First-principles data

Q: What does a dielectric-dependent hybrid + SOC give for β-Al0.5Ga1.5O3/β-Al1.5Ga0.5O3 on β-Al0.5Ga1.5O3(010)?
A: The electron barrier from β-Al$_{0.5}$Ga$_{1.5}$O$_{3}$ into β-Al$_{1.5}$Ga$_{0.5}$O$_{3}$ is 1.010 eV, the calculated E$_{g}$(β-Al$_{0.5}$Ga$_{1.5}$O$_{3}$) is 5.583 eV and the calculated E$_{g}$(β-Al$_{1.5}$Ga$_{0.5}$O$_{3}$) is 6.785 eV.

Q: What does r2SCAN+D3(BJ)-ATM give for LiAsF$_{6}$ (#225)?
A: The formation energy is -2.58 eV per atom.

Q: What does HSE06 + SOC give for electrons as charge carriers in In$_{3}$SbS$_{6}$ (#11)?
A: The thermopower at 600 K for a doping level of 1e+18 cm⁻³ is -622 μV/K, the thermopower at 600 K for a doping level of 1e+19 cm⁻³ is -424 μV/K, the thermopower at 600 K for a doping level of 1e+20 cm⁻³ is -231 μV/K and the thermopower at 600 K for a doping level of 1e+21 cm⁻³ is -86 μV/K.

Task: estimate the r2SCAN shifted to the HSE06 gap result for CrGeON (#26).
Answer: RI at 589 nm (along a) 3.37, RI at 589 nm (along b) 2.41 and real part of the refractive index for E ∥ c at 589 nm 2.85

Task: estimate the PET-OMat-S (machine-learned potential) result for Ni$_{3}$Pt$_{5}$Si$_{4}$ (#5).
Answer: lowest q = 0 optical phonon frequency ν$_{opt}$ (minus sign if imaginary) 84.30 cm⁻¹

Task: estimate the r2SCAN result for ScRhSn (#189).
Answer: DOS at the Fermi level 0.52 per eV per atom

Q: What does r2SCAN+rVV10 give for MgCdTe$_{2}$ (#8)?
A: The E_above_hull is 2 meV atom⁻¹, the cohesive energy (E$_{coh}$) is 2.81 eV per atom, the volumetric mass density is 4.79 g/cc and the ΔE$_{f}$ with SOC is -0.762 eV per atom.

Q: What does dielectric-dependent PBE0 give for AlScO$_{3}$ on GaAs (remark: a learned potential made the glass; this method failed its lab check)?
A: The calculated band gap of the dielectric is 6.532 eV.

Q: What does r2SCAN+rVV10 and r2SCAN give for InGa$_{2}$As$_{3}$ (#9)?
A: The maximum longitudinal piezoelectric modulus e is 0.17 C m⁻², the maximum longitudinal piezoelectric strain coefficient is 1.7 pC/N, the highest piezoelectric d constant for shear deformation is 3.0 pC/N, the magnitude of the hydrostatic piezoelectric coefficient d$_{h}$ is 0.0 pC/N, the maximum longitudinal piezoelectric voltage coefficient is 13.4 mV m/N and the maximum k_t² is 0.2 %.

Task: estimate the r2SCAN result for amorphous Ge-Nb-La-Te-O (cation ratio Ge:Nb:La:Te = 18:11:7:64) (remark: a learned potential made the glass).
Answer: ε(0) 19.722

Task: estimate the r2SCAN result for Al$_{5}$C$_{3}$N (#186) (T = 600 K).
Answer: phonon frequency below which 50% of the heat is carried 164 cm⁻¹ and phonon frequency below which 90% of the heat is carried 381 cm⁻¹

Q: What does r2SCAN with HSE06's shift give for amorphous IGTO (In:Sn:Ga = 41:35:24) (remark: a learned potential made the glass)?
A: The optical constant n at 633 nm is 2.065.